Computed values

SnCo2Sc8 (space group C2/m) by DFT-r2SCAN => magnetic moment 0.0 μB/atom
Cd4ZnSe5 (space group R3m) by r2SCAN+rVV10 and r2SCAN => largest shear thickness coupling k2 1.6 %, largest clamped film e31f 0.22 C/m², largest harvesting figure 0.6 GPa
Sn4Rh6B (space group P6_3/mmc) by DFT-r2SCAN => bulk modulus 162 GPa
MnIr4AlB2 (space group R-3m) by DFT-r2SCAN => magnetic moment 0.0 μB/atom
Ga2NiY6 (space group P-62m) by DFT-r2SCAN => magnetisation 0.15 T, spin polarisation at Fermi level 60 %
RuZrB4 (space group Cmmm) by DFT-r2SCAN => reflectance (450 nm) 49 %, reflectance (550 nm) 50 %, reflectance (633 nm) 52 %, reflectance (650 nm) 53 %
Ga5PdCe (space group P4/mmm) by DFT-r2SCAN => volume 19 Å³/atom
Al2ScY (space group P4/mmm) by DFT-r2SCAN => field gradient Vzz (Al) 0.36 ×10²¹ V/m², field gradient's asymmetry (Al) 0.69, quadrupole coupling size (Al) 1.28 MHz, highest NQR line (Al) 0.356 MHz
orthorhombic NiB (010)/trigonal Ba5Ta4O15 (0001) Schottky contact by r2SCAN+rVV10 with HSE06 band edges (remark: this method failed a lab check: a barrier's change between two metals on one substrate) => electron barrier 2.58 eV, hole barrier 1.77 eV
SnCu2Tl3Br9 (space group P-3m1) by r2SCAN+rVV10 => nearest neighbours (Cu–Br) 2.53 Å, nearest neighbours (Sn–Br) 2.70 Å, nearest neighbours (Tl–Br) 3.40 Å
Bi6TeO12 (space group R-3) by r2SCAN+rVV10 => energy above hull 17 meV/atom, cohesive energy 4.08 eV/atom, density 8.96 g/cm³, formation energy with spin-orbit coupling -1.192 eV/atom
GaAl7N8 (space group Cm) by DFT-r2SCAN => rms displacement along one axis (N, 0 K) 4.7 pm, rms displacement along one axis (N, 300 K) 5.8 pm, rms displacement along one axis (Al, 0 K) 4.1 pm, rms displacement along one axis (Al, 300 K) 5.5 pm, rms displacement along one axis (Ga, 0 K) 3.4 pm, rms displacement along one axis (Ga, 300 K) 5.5 pm
SnGeO3 (space group R-3) by r2SCAN+rVV10 => formation energy -1.7 eV/atom
GaRhHf (space group P-62m) by DFT-r2SCAN => field gradient Vzz (Hf) -7.64 ×10²¹ V/m², field gradient's asymmetry (Hf) 0.79, quadrupole coupling size (Hf) 623 MHz, highest NQR line (Hf) 125 MHz, field gradient Vzz (Ga) 5.59 ×10²¹ V/m², field gradient's asymmetry (Ga) 0.09
IrMg2O4 (space group I4/mmm) by DFT-r2SCAN (remark: the magnetic order is undecided) => largest atomic moment 0.42 μB, magnetisation 0.15 T, size of the spin polarisation at Fermi level 60 %, lead of parallel spins over the best other order 4 meV per magnetic atom
Zr3Sr5F22(001) surface (space group P2_12_12), Sr-terminated, with Sr and 2 F beneath, from the bulk band edges by DFT-HSE06 => surface electron affinity 1.4 eV